Computed values

CoPt2Zn in Pmmm; DFT (r2SCAN); electric field gradient (EFG) Vzz at cobalt nuclei -4.49 ×10²¹ V/m²; abs(CQ) for Co 45.6 MHz; maximum cobalt nuclear quadrupole resonance (NQR) frequency 9.23 MHz; electric field gradient (EFG) Vzz at zinc nuclei -2.10 ×10²¹ V/m²; Zn quadrupolar asymmetry parameter ηQ 0.44
SrCaZnSb2 in Cmc2_1, T = 600 K; r2SCAN+rVV10; phononic part of the thermal conductivity 0.95 W/(m K); lattice thermal conductivity without isotope scattering 0.95 W/(m K); phonon thermal conductivity for a grain size of 100 nm 0.83 W/(m K); lattice contribution to the thermal diffusivity 0.67 mm²/s; CV 1.41 MJ/(m³ K); anharmonic phonon line width in % of frequency (heat-capacity-weighted average) 4.4
AsS2 in P2_1, S 2p3/2 photoelectron line; hybrid DFT (HSE06); core-level binding energy referenced to the VBM 161.16 eV
NaIn3Cl4 in Pmn2_1; r2SCAN+rVV10; closest Na–Cl contact distance 2.67 Å; closest In–Cl contact distance 2.69 Å